DFT results

r²SCAN+rVV10 gives NaTl2PaTe4 (P2/m) an effective mass of holes at 2° to the ab-plane normal of 0.39 m₀, a m*_h,b of 1.2 m₀ and a valence-band hole effective mass at an angle of 2° to a of 1.5 m₀.
r²SCAN gives Li4TeS (P4/mmm) an in-plane (ab) hole effective mass of 0.57 m₀ and a m_h* (∥ c) of 2.5 m₀.
r²SCAN+rVV10 gives ordered Bi2Te1.5Se1.5 (Cm) a m*_h,b of 0.21 m₀, an effective mass of holes at 26° to the ab-plane normal of 0.25 m₀ and a m_h* at 7° from [10−1] of 0.34 m₀.
r²SCAN+rVV10 predicts that Np3PuRb4Se8 (R-3m) has an in-plane (ab) hole effective mass of 0.61 m₀ and a m_h* (∥ c) of 18 m₀.
r²SCAN+rVV10 predicts that Cs2O2RbRh (Pnnm) has a m_h* (∥ c) of 1.1 m₀, a m_h* along a of 14 m₀ and a m*_h,b of 19 m₀.
r²SCAN predicts that N4Na6W (P6_3mc) has an in-plane (ab) hole effective mass of 6.3 m₀ and a m_h* (∥ c) of 8.3 m₀.
r²SCAN predicts that BaH8La2 (Immm) has a m_h* along a of 0.34 m₀, a m_h* (∥ c) of 0.86 m₀ and a m*_h,b of 1.2 m₀.
r²SCAN predicts that γ-orthorhombic B has a m_h* (∥ c) of 0.36 m₀, a m_h* along a of 0.77 m₀ and a m*_h,b of 1.5 m₀. When B (β-rhombohedral, R-3m) is measured, the hole mass is 1.8 m_e.
r²SCAN+rVV10 gives Ag2BaSeSiTe3 (P1) a m_h* at 26° from [111] of 0.24 m₀, a m_h* at 2° from [1−11] of 0.31 m₀ and a m_h* at 21° from [10−1] of 0.51 m₀.
r²SCAN+rVV10 gives Cs2Se2O5 (Cm) a m_h* (∥ c) of 2.7 m₀, a m*_h,b of 13 m₀ and an effective hole mass m_h along the reciprocal axis a* of 18 m₀.
r²SCAN+U+rVV10 predicts that Cl6Hg2Mn (C2/m) has a m*_h,b of 0.87 m₀.
r²SCAN+U+rVV10 gives Br3CrFr (C2/m) a m*_h,b of 1.8 m₀.